Calculated properties

Calculations on the Ti/SiGe (110) contact with r²SCAN yield an interfacial energy σ of -1.18 J m-2.
With r²SCAN, we obtain for monoclinic As$_{2}$La$_{4}$SeSi [P2/m, No. 10] (remark: doubtful: the average over energy may be far from the value at the Fermi level itself, and can even change the other way) a density of states within about 0.4 eV of the Fermi energy of 0.263 states/eV per atom.
Calculations on a Li interstitial defect (Li$_{i}$) in amorphous O$_{75}$W$_{25}$ with HSE06 (remark: this method failed its lab check; a learned potential made the glass; the carrier often lies away from the defect) yield a standard deviation of the (+1/0) charge transition level above the VBM across sites of 0.16 eV.
With r²SCAN+U, we obtain for triclinic F$_{2}$O$_{4}$V$_{3}$ [P-1, No. 2] a conduction-band density-of-states effective mass of 3.4 m0, a CB effective density of states at 300 K of 1.6e+20 cm^-3, a gap to the next-higher conduction band in the same spin channel of 0.05 eV, a spin splitting between the conduction band edges of 1.30 eV, a hole effective mass m$_{h}$* of 3.9 m0 and a hole density-of-states effective mass of 3.5 m0.
With r²SCAN+rVV10, we obtain for Ba6AsS4 [Cmcm] a Ba 5d partial density of states at the Fermi level per eV per Ba atom of 0.26, an As 4s partial density of states at the Fermi level per eV per As atom of 0.005, an As 4p partial density of states at the Fermi level per eV per As atom of 0.048 and a S 3p partial density of states at the Fermi level per eV per S atom of 0.014.
With r²SCAN, we obtain for AuTaS3 [Pnma] an EFG tensor eigenvalue V$_{zz}$ for Ta of -21.8 ×10²¹ V/m², a size of the Ta NMR quadrupolar coupling C$_{Q}$ of 1671 MHz and a maximum tantalum nuclear quadrupole resonance (NQR) frequency of 356 MHz.
Calculations on orthorhombic Ba$_{2}$MnO$_{5}$Ti [Ima2, No. 46] with r²SCAN+U yield a ρ of 5.75 g/cm3 and an energy above the lowest-energy combination of other phases of 44 meV per atom.
Calculations on In0.3125Ga0.6875P0.4375Sb0.5625/Zn0.375Cd0.625Se on InP(110) with HSE06+SOC yield a VBO (In$_{0.3125}$Ga$_{0.6875}$P$_{0.4375}$Sb$_{0.5625}$ relative to Zn$_{0.375}$Cd$_{0.625}$Se) of 1.236 eV, a calculated band gap E$_{g}$ of In$_{0.3125}$Ga$_{0.6875}$P$_{0.4375}$Sb$_{0.5625}$ of 0.860 eV and a calculated band gap E$_{g}$ of Zn$_{0.375}$Cd$_{0.625}$Se of 1.631 eV.